Compound	Space group	Case	Method	Lattice thermal conductivity along c at 300 K by the Boltzmann equation in HSE06 [W/(m K)]
K2ZnV2O7	P-421m	temperature: 300	HSE06	0.57